Computed values

compound & space group & case & theory & remark & result \\
\hline
La2MnGa6 & Fm-3m & - & r²SCAN & - & plasma frequency 4.19 eV; rms Fermi velocity 6.36 ×10⁵ m/s; resistivity times mean free path 19.2 ×10⁻¹⁶ Ω m²; spin polarisation of current -8 % \\
Sn₂Pd₈P & C2/m & - & r²SCAN & - & mean interband ε2 from 800 to 2500 nm 36 \\
Mo₄V & R3̄m & - & r²SCAN & - & width of hyperbolic range 0.00 eV; mean interband ε2 from 800 to 2500 nm 35 \\
Sn₂AgCa & Cmcm & - & r²SCAN & - & reflectance (450 nm) 56 %; reflectance (550 nm) 52 %; reflectance (633 nm) 54 %; reflectance (650 nm) 54 % \\
GaN/In₀.₂₅Al₀.₃₁₂₅Ga₀.₄₃₇₅N heterojunction, coherently strained to (101̄0)-oriented GaN & - & - & HSE06 + SOC & this method failed a lab check: barrier for holes & hole barrier from the first layer into the second 0.0721 eV \\
V₃C & Pmmn & - & r²SCAN & - & states at the Fermi level 0.56 per eV per atom \\
BaW3O10 & P21/c & - & r²SCANh & - & static dielectric constant 16.7 \\
TiPbO₄ & Pbca & - & r²SCAN+rVV10 & - & formation energy -2.19 eV per atom \\
TiAuCu2 & Fm-3m & - & r²SCAN & - & volume 13.9 Å³ per atom \\
MgAs₂ & I4₁22 & - & r²SCAN & without LO-TO splitting & highest zone-center phonon 287 cm⁻¹ \\
CaPd3Sb2 & C2/m & - & r²SCAN & - & interband ε2 (0.5 eV) 63; interband ε2 (0.75 eV) 42; interband ε2 (1 eV) 34; interband ε2 (1.25 eV) 26; interband ε2 (1.5 eV) 18; interband ε2 (2 eV) 10 \\
ZnPt₆Mn & P4/mmm & - & r²SCAN & - & states at Fermi level with spin-orbit coupling 0.73 per eV per atom; cohesive energy with spin-orbit coupling 4.87 eV/atom \\
MnKRbI₄ & P2₁/m & - & r²SCAN+U+rVV10 & - & magnetic moment 0.00 μB per atom \\
AlBN₂ & Pm & +2% uniaxial strain along [100] & rVV10 & - & lowest optical phonon at the zone centre (negative if imaginary) 277.2 cm⁻¹ \\
Hg₃Te₂S & Imm2 & - & r²SCAN+rVV10 & - & elastic constant (C11) 70.9 GPa; elastic constant (C12) 29.2 GPa; elastic constant (C13) 42.8 GPa; elastic constant (C22) 71.4 GPa; elastic constant (C23) 43.2 GPa; elastic constant (C33) 55.9 GPa \\
NbN(100) (Fm3̄m) deposited on TiAlN₂(001) (P4/mmm) [rock salt (100)] & - & - & r²SCAN+rVV10 & - & work of separation 1.75 J/m²; shortest distance across 2.11 Å; contact potential 1.61 eV \\